{"formula": "Cd4Te3S", "sg": "Pmn21", "case": "Cd vacancy, site 4b at 0.23 0.68 0.0", "xc": "r²SCAN+rVV10 with HSE06 band edges", "remark": "further charges may be stable", "number of singly occupied orbitals in the +2 charge state": 0.00, "number of singly occupied orbitals in the -1 charge state": 1, "number of singly occupied orbitals in the -2 charge state": 0.00}
{"formula": "Y3ONS2", "sg": "C2/m", "case": "C on O's site", "xc": "r²SCAN with HSE06 band edges", "remark": "further charges may be stable", "number of singly occupied orbitals in the +4 charge state": 0.00, "number of singly occupied orbitals in the +3 charge state": 1, "number of singly occupied orbitals in the -1 charge state": 1, "number of singly occupied orbitals in the -2 charge state": 0.00}
{"formula": "beta-Li3PO4", "sg": "Pmn21", "case": "N on O's site, site 4b at 0.21 0.69 0.4", "xc": "r²SCAN with HSE06 band edges", "number of singly occupied orbitals in the +1 charge state": 2, "number of singly occupied orbitals in the 0 charge state": 1, "number of singly occupied orbitals in the -1 charge state": 0.00}
{"formula": "monoclinic Ga2S3", "sg": "Cc", "case": "Ga on S's site, site 4a at 0.2 0.09 0.63", "xc": "r²SCAN with HSE06 band edges", "remark": "further charges may be stable", "number of singly occupied orbitals in the +3 charge state": 0.00, "number of singly occupied orbitals in the +1 charge state": 0.00, "number of singly occupied orbitals in the 0 charge state": 1, "number of singly occupied orbitals in the -1 charge state": 0.00}
{"formula": "Ba5Bi2O10", "sg": "Cc", "case": "N on O's site, site 4a at 0.32 0.07 0.13", "xc": "r²SCAN with HSE06 band edges", "number of singly occupied orbitals in the +1 charge state": 0.00, "number of singly occupied orbitals in the 0 charge state": 1, "number of singly occupied orbitals in the -1 charge state": 0.00}
{"formula": "3R-LaCuO2", "case": "V_La", "xc": "r²SCAN with HSE06 band edges", "number of singly occupied orbitals in the -1 charge state": 2, "number of singly occupied orbitals in the -2 charge state": 1, "number of singly occupied orbitals in the -3 charge state": 0.00}
{"formula": "half-Heusler YNiSb", "case": "V_Y", "xc": "r²SCAN with HSE06 band edges", "number of singly occupied orbitals in the 0 charge state": 3, "number of singly occupied orbitals in the -1 charge state": 2, "number of singly occupied orbitals in the -2 charge state": 1}
{"formula": "strontium indium phosphide Sr3In2P4", "sg": "Pnnm", "case": "P_i", "xc": "r²SCAN+rVV10 with HSE06 band edges", "number of singly occupied orbitals in the +1 charge state": 0.00, "number of singly occupied orbitals in the 0 charge state": 1, "number of singly occupied orbitals in the -1 charge state": 0.00}
{"formula": "tetragonal calcium tungsten oxide", "case": "W_Ca", "xc": "r²SCAN with HSE06 band edges", "number of singly occupied orbitals in the +4 charge state": 0.00, "number of singly occupied orbitals in the +3 charge state": 1, "number of singly occupied orbitals in the +2 charge state": 2, "number of singly occupied orbitals in the +1 charge state": 1, "number of singly occupied orbitals in the 0 charge state": 0.00, "number of singly occupied orbitals in the -1 charge state": 1}
{"formula": "CaAcAgTe3", "sg": "P21/m", "case": "Te vacancy, site 2e at 0.75 0.25 0.99", "xc": "r²SCAN+rVV10 with HSE06 band edges", "remark": "further charges may be stable", "number of singly occupied orbitals in the +2 charge state": 0.00, "number of singly occupied orbitals in the +1 charge state": 1, "number of singly occupied orbitals in the 0 charge state": 0.00}
{"formula": "barium indium oxide Ba3In2O6", "sg": "I4/mmm", "case": "N_O, site 8g at 0 0.5 0.08", "xc": "r²SCAN with HSE06 band edges", "number of singly occupied orbitals in the +1 charge state": 2, "number of singly occupied orbitals in the 0 charge state": 1, "number of singly occupied orbitals in the -1 charge state": 0.00}
{"formula": "bronze-phase titania", "case": "Ta_Ti, site 4i at 0.1 0 0.21", "xc": "r²SCAN with HSE06 band edges", "remark": "further charges may be stable", "number of singly occupied orbitals in the +1 charge state": 0.00, "number of singly occupied orbitals in the 0 charge state": 1}